| Compound | Space group | Functional | Theoretical onset–gap separation (E_onset − E_gap) [eV] | Photon energy at which the direct absorption coefficient reaches 10 μm⁻¹ [eV] | Direct contribution to the absorption coefficient at 589 nm [per μm] | Theoretical maximum power conversion efficiency of a 0.5 μm thick solar cell from direct absorption [%] |
|---|---|---|---|---|---|---|
| As3Ca3OTa | Pnma, No. 62 | r2SCAN shifted to the HSE06 gap | 0.11 | 2.28 | 2.2 | 21.3 |
| GaO6TiV2 | R3, No. 146 | r2SCAN+U shifted to the HSE06 gap | 0.02 | 1.41 | 37 | 32.6 |
| Ba2YUS6 | P21/c | r2SCAN+rVV10 shifted to the HSE06 gap | 0.55 | 3.30 | 0.00 | 3.0 |
| AgLuS3Sr | C2/m, No. 12 | r2SCAN shifted to the HSE06 gap | 0.88 | 3.71 | 0.13 | 9.7 |
| Ag3BrS | Cmcm, No. 63 | r2SCAN shifted to the HSE06 gap | 0.17 | 3.19 | 2.6 | 25.9 |
| K3Te6TlU2 | C2/m, No. 12 | r2SCAN+rVV10 shifted to the HSE06 gap | 0.15 | 2.27 | 7.4 | 29.2 |
| ZnIn2Se2S2 | C2 | r2SCAN+rVV10 shifted to the HSE06 gap | 0.13 | 3.29 | 0.00 | 16.8 |
| CsSrRuCl6 | P312 | r2SCAN+rVV10 shifted to the HSE06 gap | 0.04 | 4.59 | 0.00 | 4.6 |
| Na2RuH2F8 | C2/m | r2SCAN shifted to the HSE06 gap | 0.03 | 6.31 | 0.00 | 1.8 |
| AgMnO2 | Cmcm, No. 63 | r2SCAN+U shifted to the HSE06 gap | 0.52 | 3.66 | 0.00 | 7.6 |
| InMoO4 | Cmmm | r2SCAN+U shifted to the HSE06 gap | 0.18 | 3.65 | 0.51 | 16.7 |
| AgGdP2Zn | P3m1, No. 156 | r2SCAN shifted to the HSE06 gap | 0.47 | 1.78 | 39 | 18.8 |
| Se3Sn2 | Cc, No. 9 | r2SCAN+rVV10 shifted to the HSE06 gap | 0.35 | 1.82 | 25 | 22.4 |
| LiPH2Se2 | C2/m | r2SCAN+rVV10 shifted to the HSE06 gap | 0.73 | 4.02 | 0.00 | 5.1 |
| Cl6F2Pb | P-1, No. 2 | r2SCAN+rVV10 shifted to the HSE06 gap | 0.48 | 3.11 | 0.00 | 11.4 |
| scheelite-type AgIO4 | - | r2SCAN shifted to the HSE06 gap | 0.47 | 3.00 | 0.67 | 15.0 |
| IrPV | Pnma, No. 62 | r2SCAN shifted to the HSE06 gap | 0.35 | 1.16 | 58 | 14.4 |
| KIn2TiBr6 | P-1 | r2SCAN+U+rVV10 shifted to the HSE06 gap | 0.29 | 3.89 | 0.00 | 8.6 |
| C22H26CdCl2N6O12 | P-1, No. 2 | r2SCAN+rVV10 shifted to the HSE06 gap | 0.04 | 3.41 | 0.00 | 1.6 |
| CuLiSe3Zr | P21/m, No. 11 | r2SCAN shifted to the HSE06 gap | 0.66 | 2.17 | 9.6 | 16.0 |
| Ag4IBr2Cl | I-42m | r2SCAN+rVV10 shifted to the HSE06 gap | 0.03 | 4.21 | 0.00 | 12.7 |
| Au2O2Sr | I41/amd, No. 141 | r2SCAN shifted to the HSE06 gap | 0.04 | 2.84 | 0.00 | 16.7 |
| I4InNaTl2 | P2/m, No. 10 | r2SCAN+rVV10 shifted to the HSE06 gap | 0.23 | 3.01 | 0.76 | 17.8 |
| Al2CO | P-4m2, No. 115 | r2SCAN shifted to the HSE06 gap | 0.96 | 4.84 | 0.00 | 3.9 |
| Ba4Co3NbO12 | P1, No. 1 | r2SCAN+U shifted to the HSE06 gap | 0.02 | 3.18 | 0.00 | 10.7 |
| CuGaW2O8 | C2/c | r2SCAN shifted to the HSE06 gap | 0.15 | 1.97 | 15 | 22.4 |
| Fr2O2 | Immm, No. 71 | r2SCAN+rVV10 shifted to the HSE06 gap | 0.84 | 4.49 | 0.00 | 4.2 |
| BiMg3Sb | P21/m, No. 11 | r2SCAN+rVV10 shifted to the HSE06 gap | 0.69 | 2.29 | 6.0 | 12.7 |
| Cl6CsHOs | P-1, No. 2 | r2SCAN+rVV10 shifted to the HSE06 gap | 0.08 | 2.42 | 0.0055 | 18.8 |
| K2O4Pu | I4/mmm, No. 139 | r2SCAN shifted to the HSE06 gap | 1.38 | 3.94 | 0.00 | 0.3 |
| N4Na2ReY | I212121, No. 24 | r2SCAN shifted to the HSE06 gap | 0.03 | 3.20 | 0.00 | 10.6 |
| F3O2V2 | P-1, No. 2 | r2SCAN+U shifted to the HSE06 gap | 0.13 | 2.29 | 0.00 | 17.7 |